Simulation summary

[DFT-r2SCAN] orthorhombic ScHf (Pmmn): ε_1 at 633 nm = 6.7, imaginary part of the relative permittivity at 633 nm = 19
[DFT-HSE06] orthorhombic Si2N2O (Cmc2_1), B-vacancy pair (BSi–VO): complex binding energy for (B_Si–V_O)^{•} from B_Si′ + V_O^{••} (positive if bound) = 4.21 eV, complex binding energy for (B_Si–V_O)^{×} from B_Si^{×} + V_O^{×} (positive if bound) = 2.96 eV, complex binding energy for (B_Si–V_O)′ from B_Si′ + V_O^{×} (positive if bound) = 0.14 eV
[r2SCAN and r2SCAN+rVV10] cubic Cs3SbO3 (P2_13) (remark: signs depend on the cell's orientation): electronic term of the EO tensor element r41 = 0.08 pm/V
[r2SCAN+rVV10] Nb3MoRu (Cmcm): density = 9.60 g/cm3, decomposition energy (negative if stable) = -11 meV atom⁻¹, atomisation energy per atom = 6.85 eV/atom, total density of states (TDOS) at E_F = 0.42 per eV per atom
[DFT-r2SCAN] ZrNi2 (Fd-3m): shortest Ni–Ni distance = 2.44 Å, shortest Zr–Ni bond length = 2.87 Å
[r2SCAN+rVV10 with dielectric-dependent hybrid r2SCAN band edges] F-43m AlAs(100) on F-43m BeTe(100), fit 2: valence band offset of AlAs with respect to BeTe = -0.62 eV
[DFT-r2SCAN] rhombohedral Ti5Sn2 (R-3m), ISPIN = 1: average volume per atom = 18.1 Å³ per atom
[r2SCAN+U] RaMoF5 (P212121): shortest Mo–F bond length = 2.03 Å, shortest Ra–F bond length = 2.77 Å
[HSE06 + SOC] monoclinic GaSi3C3N (Pm), electrons: Seebeck coefficient at 300 K and a carrier concentration of 1e+18 cm⁻³ = -440 μV/K, Seebeck coefficient at 300 K and a carrier concentration of 1e+19 cm⁻³ = -247 μV/K, Seebeck coefficient at 300 K and a carrier concentration of 1e+20 cm⁻³ = -88 μV/K, Seebeck coefficient at 300 K and a carrier concentration of 1e+21 cm⁻³ = -32 μV/K
[r2SCAN+rVV10] Na2AcPuTe4 (P2/m): distance to the convex hull = 8 meV atom⁻¹, atomisation energy per atom = 3.98 eV/atom, density = 6.19 g/cm3, formation energy E_f calculated with spin–orbit coupling (SOC) = -1.483 eV/atom
[DFT-HSE06] orthorhombic AgSCl5 (Imma): computed electronic band gap = 1.80 eV
[DD-RSH-CAM] orthorhombic SrCu2GeSe4 (Ama2), Co replacing Cu (CoCu) (remark: further charges may be stable): (2+/+) charge transition level above the VBM = 0.46 eV, (2+/+) charge transition level below the CBM = 1.77 eV
[DFT-r2SCAN] monoclinic Fr2Gd4Cu4S9 (C2/m): distance to the convex hull = 6 meV atom⁻¹, density = 5.99 g/cm3, formation energy E_f calculated with spin–orbit coupling (SOC) = -1.588 eV/atom
[optPBE-vdW] CaMgAuAl (C2/m), (001) surface, 15.1 Å film (remark: doubtful: it includes the strain energy of another functional's geometry): surface energy γ = 0.97 J/m^2
[r2SCAN+rVV10] trigonal AgInP2Se6 (P-31c): effective hole mass parallel to the ab plane = 1.1 mₑ, c-axis hole effective mass = 7.5 mₑ
[DFT-r2SCAN] tetragonal Dy2CO (I4_1/amd): average volume per atom = 15.1 Å³ per atom